At the DFT-r2SCAN level, Sn2ZnCuBa2 (P-6m2) shows an energy above hull of 66 meV/atom, a cohesive energy of 3.20 eV/atom, a states at Fermi level of 0.37 per eV per atom, an unenhanced Sommerfeld coefficient of 5.16 mJ/(mol K²), a density of 5.71 g/cm³ and a formation energy with spin-orbit coupling of -0.541 eV/atom. According to DFT-r2SCAN, Cd3FeY10 (P63/mmc) has an energy above hull of 15 meV/atom, a cohesive energy of 3.67 eV/atom, a states at Fermi level of 0.79 per eV per atom, an unenhanced Sommerfeld coefficient of 26.2 mJ/(mol K²) and a density of 5.39 g/cm³. According to DFT-r2SCAN, MnAc2SbS6 (P21/c) has an energy above hull of 14 meV/atom, a cohesive energy of 4.63 eV/atom, a states at Fermi level of 0.12 per eV per atom, an unenhanced Sommerfeld coefficient of 2.9 mJ/(mol K²), a density of 5.68 g/cm³ and a formation energy with spin-orbit coupling of -1.565 eV/atom. According to DFT-r2SCAN, non-crystalline Fe59Mo13B28 (remark: a learned potential made the glass) has a vibrational entropy at 300 K of 2.79 k_B per atom and a zero-point energy of 54.0 meV/atom. At the DFT-r2SCAN level, Zn4PdZr5 (P4/mmm) shows an energy above hull of 27 meV/atom, a cohesive energy of 4.21 eV/atom, a states at Fermi level of 0.43 per eV per atom, an unenhanced Sommerfeld coefficient of 10.2 mJ/(mol K²) and a density of 7.43 g/cm³. According to DFT-r2SCAN, Ba6Sr12Ca (R-3) has an energy above hull of 55 meV/atom, a cohesive energy of 1.84 eV/atom, a states at Fermi level of 0.92 per eV per atom, an unenhanced Sommerfeld coefficient of 41.0 mJ/(mol K²) and a density of 2.74 g/cm³. At the r2SCAN+rVV10 level, ScPdNdTe3 (P21/m) (remark: 4f levels left out) shows an energy above hull of 0.0 meV/atom, a states at Fermi level of 0.06 per eV per atom, an unenhanced Sommerfeld coefficient of 0.90 mJ/(mol K²), a density of 7.09 g/cm³ and a formation energy with spin-orbit coupling of -1.363 eV/atom. According to DFT-r2SCAN, Sn16Rh4Ba3 (I4/mmm) has an energy above hull of 44 meV/atom, a cohesive energy of 3.92 eV/atom, a states at Fermi level of 0.45 per eV per atom, an unenhanced Sommerfeld coefficient of 24.2 mJ/(mol K²), a density of 7.21 g/cm³ and a formation energy with spin-orbit coupling of -0.441 eV/atom. According to DFT-r2SCAN, NiCo5Sc2B2 (P4/mbm) has an energy above hull of 79 meV/atom, a cohesive energy of 5.19 eV/atom, a states at Fermi level of 0.48 per eV per atom, an unenhanced Sommerfeld coefficient of 11.4 mJ/(mol K²) and a density of 7.08 g/cm³. According to DFT-r2SCAN, Ti2Bi (I4/mmm) has a vibrational entropy (50 K) of 12.6 J/(mol K), a vibrational entropy (100 K) of 38.7 J/(mol K), a vibrational entropy (200 K) of 79.8 J/(mol K), a vibrational entropy (298 K) of 107.4 J/(mol K), a vibrational entropy (600 K) of 158.4 J/(mol K) and a vibrational entropy (1000 K) of 196.2 J/(mol K). At the DFT-r2SCAN level, GaAu3Ag (P21/m) shows an energy above hull of 67 meV/atom, a cohesive energy of 3.26 eV/atom, a states at Fermi level of 0.31 per eV per atom, an unenhanced Sommerfeld coefficient of 3.65 mJ/(mol K²), a density of 14.62 g/cm³ and a formation energy with spin-orbit coupling of -0.062 eV/atom. At the r2SCAN+DMFT at 600 K with a fixed double counting level, Ga5Co2La (Immm) shows a magnetic ions' share of the states at the poorer edge of the gap by DMFT, taken as 0 if there is no gap or a wide band sets it of 0.00 % and an electronic heat capacity coefficient by DMFT of 11.52 mJ/(mol K²). According to DFT-r2SCAN, CsUO2(NO3)3 (R-3c) has a vibrational entropy (50 K) of 82 J/(mol K), a vibrational entropy (100 K) of 174 J/(mol K), a vibrational entropy (200 K) of 310 J/(mol K), a vibrational entropy (298 K) of 406 J/(mol K), a vibrational entropy (600 K) of 614 J/(mol K) and a vibrational entropy (1000 K) of 795 J/(mol K). At the r2SCAN+U+rVV10 level, Mo2NaO2Cl6 (C2/m) shows an energy above hull of 24 meV/atom, a states at Fermi level of 0.22 per eV per atom, an unenhanced Sommerfeld coefficient of 5.8 mJ/(mol K²) and a density of 3.29 g/cm³. At the DFT-r2SCAN level, AlZnAg2 (P2/m) shows an energy above hull of 37 meV/atom, a cohesive energy of 2.71 eV/atom, a states at Fermi level of 0.26 per eV per atom, an unenhanced Sommerfeld coefficient of 2.44 mJ/(mol K²) and a density of 8.00 g/cm³. At the DFT-r2SCAN level, Cu7In3 with silver occupying 6 out of 28 copper sites and zinc occupying 2 out of 12 indium sites shows a volume change on forming from the elements of -7.35 %, a heat of formation of -0.0220 eV/atom and an energy above competing phases of 0.024 eV/atom. According to DFT-r2SCAN, NiMoTi3 (Cmcm) has an energy above hull of 16 meV/atom, a cohesive energy of 5.07 eV/atom, a states at Fermi level of 0.82 per eV per atom, an unenhanced Sommerfeld coefficient of 9.60 mJ/(mol K²) and a density of 6.66 g/cm³. According to r2SCAN+rVV10, LiBrO4·3H2O (P63mc) has an isochoric heat capacity (50 K) of 40 J/(mol K), an isochoric heat capacity (100 K) of 96 J/(mol K), an isochoric heat capacity (200 K) of 174 J/(mol K), an isochoric heat capacity (298 K) of 220 J/(mol K), an isochoric heat capacity (600 K) of 280 J/(mol K) and an isochoric heat capacity (1000 K) of 312 J/(mol K). At the DFT-r2SCAN level, YFe2GeC (Cmcm) shows an energy above hull of 33 meV/atom, a cohesive energy of 5.36 eV/atom, a states at Fermi level of 0.26 per eV per atom, an unenhanced Sommerfeld coefficient of 3.10 mJ/(mol K²) and a density of 6.67 g/cm³. At the PBEsol+DMFT level, CoFeSi (P-62m) shows an electronic heat capacity coefficient γ of 65.04 mJ/(mol K²). According to DFT-r2SCAN, AuSnAs2 (C2/m) has an energy above hull of 11 meV/atom, a cohesive energy of 3.17 eV/atom, a states at Fermi level of 0.28 per eV per atom, an unenhanced Sommerfeld coefficient of 2.68 mJ/(mol K²), a density of 8.57 g/cm³ and a formation energy with spin-orbit coupling of -0.068 eV/atom. According to DFT-r2SCAN, CaFe2O4-type strontium scandate (SrSc2O4) has an isochoric heat capacity (50 K) of 13.3 J/(mol K), an isochoric heat capacity (100 K) of 50.4 J/(mol K), an isochoric heat capacity (200 K) of 110.6 J/(mol K), an isochoric heat capacity (298 K) of 139.3 J/(mol K), an isochoric heat capacity (600 K) of 164.5 J/(mol K) and an isochoric heat capacity (1000 K) of 170.8 J/(mol K). According to DFT-r2SCAN, CaBiO3 (R3) has a vibrational entropy (50 K) of 10.0 J/(mol K), a vibrational entropy (100 K) of 33.0 J/(mol K), a vibrational entropy (200 K) of 81.0 J/(mol K), a vibrational entropy (298 K) of 120.0 J/(mol K), a vibrational entropy (600 K) of 199.5 J/(mol K) and a vibrational entropy (1000 K) of 261.0 J/(mol K). At the DFT-r2SCAN level, HfVMn (Imma) shows an energy above hull of 0.0 meV/atom, a cohesive energy of 4.94 eV/atom, a states at Fermi level of 0.40 per eV per atom, an unenhanced Sommerfeld coefficient of 2.82 mJ/(mol K²), a density of 9.84 g/cm³ and a formation energy with spin-orbit coupling of -0.192 eV/atom. At the PBEsol+DMFT level, the (101) surface plane of TlCo2Se2 (I4/mmm) (7.3 Å thick film) shows an electronic heat capacity coefficient γ of 21.945 mJ/(mol K²). At the DFT-r2SCAN level, chromium phosphide (CrP) (Pnma) shows an energy above hull of 0.0 meV/atom, a cohesive energy of 4.01 eV/atom, a states at Fermi level of 0.21 per eV per atom, an unenhanced Sommerfeld coefficient of 0.98 mJ/(mol K²) and a density of 4.95 g/cm³. Experiment gives it a density of 5.5 g/cm³ (single crystal, 300 K, electrolytic crystals, specific gravity). At the DFT-r2SCAN level, InCuPtPd (Pmmm) shows an energy above hull of 17 meV/atom, a cohesive energy of 4.45 eV/atom, a states at Fermi level of 0.21 per eV per atom, an unenhanced Sommerfeld coefficient of 2.04 mJ/(mol K²), a density of 13 g/cm³ and a formation energy with spin-orbit coupling of -0.417 eV/atom. According to DFT-r2SCAN, Mn3S4 (Fd-3m) has an energy above hull of 31 meV/atom, a cohesive energy of 4.02 eV/atom, a states at Fermi level of 0.49 per eV per atom, an unenhanced Sommerfeld coefficient of 8.19 mJ/(mol K²) and a density of 3.68 g/cm³. At the DFT-r2SCAN level, NbCu6O8 (I422) shows an energy above hull of 122 meV/atom, a cohesive energy of 4.62 eV/atom, a states at Fermi level of 0.32 per eV per atom, an unenhanced Sommerfeld coefficient of 11.4 mJ/(mol K²) and a density of 5.25 g/cm³. At the r2SCAN+U level, lithium vanadium fluorophosphate (LiV(PO4)F) (P-1) shows a vibrational entropy (50 K) of 4.8 J/(mol K), a vibrational entropy (100 K) of 24.8 J/(mol K), a vibrational entropy (200 K) of 77.6 J/(mol K), a vibrational entropy (298 K) of 125.6 J/(mol K), a vibrational entropy (600 K) of 236.0 J/(mol K) and a vibrational entropy (1000 K) of 330.4 J/(mol K). According to DFT-r2SCAN, ordered Mg0.25Zn0.75Al3 (P4/mmm) has an energy above hull of 71 meV/atom, a cohesive energy of 3.04 eV/atom, a states at Fermi level of 0.38 per eV per atom, an unenhanced Sommerfeld coefficient of 3.60 mJ/(mol K²) and a density of 3.51 g/cm³. At the DFT-r2SCAN level, BiAgBaSr (F-43m) shows a lowest optical phonon at the zone centre (negative if imaginary) of 52.66 cm⁻¹, a mean linear thermal expansion coefficient at 300 K of 19.64 10⁻⁶/K, a mean Grüneisen parameter at 300 K of 1.581, a heat capacity at constant pressure at 300 K of 101.52 J/(mol K) and an entropy at 298.15 K of 216.96 J/(mol K).